Task: estimate the r²SCAN+rVV10 result for the Na7AsS2 (131) surface (Cmcm).
Answer: surface semilocal ionisation energy 2.78 eV and surface semilocal electron affinity 1.19 eV

Task: estimate the r²SCAN+rVV10 result for the NpB6O12 (11-20) surface (R-3).
Answer: surface semilocal ionisation energy 8.50 eV and surface semilocal electron affinity 6.35 eV

Task: estimate the r²SCAN+rVV10 result for the RbScW2O8 (010) surface (P2/c).
Answer: surface semilocal ionisation energy 7.00 eV and surface semilocal electron affinity 3.37 eV

Q: What does r²SCAN+rVV10 give for the Ba3TeO6 (01-12) surface (R-3) (remark: about 1.0 eV less on a face of like energy)?
A: The surface semilocal ionisation energy is 4.09 eV and the surface semilocal electron affinity is 0.78 eV.